Calculated properties

1. TmRuSi in Pnma: DFT-r2SCAN Tm 5d PDOS at E$_F$ (states/eV/Tm atom) 0.70, Ru 4d PDOS at E$_F$ (states/eV/Ru atom) 0.80, Si 3p PDOS at E$_F$ (states/eV/Si atom) 0.48
2. tetragonal HfInRh$_2$ in I4/mmm: DFT-r2SCAN Rh 4d PDOS at E$_F$ (states/eV/Rh atom) 0.24, Hf 5d PDOS at E$_F$ (states/eV/Hf atom) 0.32, In 5s PDOS at E$_F$ (states/eV/In atom) 0.014, In 5p PDOS at E$_F$ (states/eV/In atom) 0.22
3. tetragonal Al$_2$CoFeRh$_2$Ti$_2$ in P$\bar{4}$m2: DFT-r2SCAN Ti 3d PDOS at E$_F$ (states/eV/Ti atom) 0.21, Fe 3d PDOS at E$_F$ (states/eV/Fe atom) 0.11, Co 3d PDOS at E$_F$ (states/eV/Co atom) 0.20, Rh 4d PDOS at E$_F$ (states/eV/Rh atom) 0.14, Al 3p PDOS at E$_F$ (states/eV/Al atom) 0.11
4. HfZrTiNi2Pd2As4 in Pm: DFT-r2SCAN Hf 5d PDOS at E$_F$ (states/eV/Hf atom) 0.20, Zr 4d PDOS at E$_F$ (states/eV/Zr atom) 0.24, Ti 3d PDOS at E$_F$ (states/eV/Ti atom) 0.43, Ni 3d PDOS at E$_F$ (states/eV/Ni atom) 0.18, Pd 4d PDOS at E$_F$ (states/eV/Pd atom) 0.077, As 4s PDOS at E$_F$ (states/eV/As atom) 0.005
5. rhombohedral Ag$_2$AuF in R3m: DFT-r2SCAN Ag 4d PDOS at E$_F$ (states/eV/Ag atom) 0.033, Au 5d PDOS at E$_F$ (states/eV/Au atom) 0.081, F 2p PDOS at E$_F$ (states/eV/F atom) 0.046
6. tetragonal Al$_4$CoSi$_2$Y$_2$ in I4/mmm: DFT-r2SCAN Y 4d PDOS at E$_F$ (states/eV/Y atom) 0.47, Co 3d PDOS at E$_F$ (states/eV/Co atom) 0.29, Al 3p PDOS at E$_F$ (states/eV/Al atom) 0.089, Si 3p PDOS at E$_F$ (states/eV/Si atom) 0.10
7. YIrAsO in P4/nmm: DFT-r2SCAN Y 4d PDOS at E$_F$ (states/eV/Y atom) 0.15, Ir 5d PDOS at E$_F$ (states/eV/Ir atom) 0.32, As 4s PDOS at E$_F$ (states/eV/As atom) 0.006, As 4p PDOS at E$_F$ (states/eV/As atom) 0.32, O 2p PDOS at E$_F$ (states/eV/O atom) 0.039
8. tetragonal Au$_3$Pd$_{12}$Sb in P4/mmm: DFT-r2SCAN Pd 4d PDOS at E$_F$ (states/eV/Pd atom) 1.08, Au 5d PDOS at E$_F$ (states/eV/Au atom) 0.22, Sb 5s PDOS at E$_F$ (states/eV/Sb atom) 0.19, Sb 5p PDOS at E$_F$ (states/eV/Sb atom) 0.36